Simulation summary

compound & space group & method & result \\
\hline
Co2PtNi8 & C2/m & DFT (PBEsol) & volume of the unit cell 238.8 Å³; number of formula units Z 2 \\
In4Se3S & P3m1 & PET-OMAD-S+D3(BJ) (machine-learned potential) & volume of the unit cell (8 atoms) 214.1 Å³ \\
In3AlN4 & R-3m & DFT (PBEsol) & volume of the unit cell (hexagonal axes) 276.0 Å³; number of atoms in the cell 24; volume per atom 11.50 Å³ \\
InGa12AlN14 & Pmc21 & DFT (r2SCAN) & volume of the unit cell (Z = 2) 647.4 Å³ \\
LiB & P6_3/mmc & HSEsol & volume of the unit cell (4 atoms) 42.41 Å³; volume per atom 10.60 Å³ \\
Hg & Im-3m & DFT (PBE) & volume of the unit cell (2 atoms) 56.98 Å³; volume per atom 28.49 Å³ \\
Ga3P2As & P3m1 & PBEsol+D3(BJ) & volume of the unit cell (6 atoms) 125.1 Å³ \\
Hf18Si19 & P-4m2 & DFT (LDA) & volume of the unit cell 605.0 Å³; number of atoms in the cell 37 \\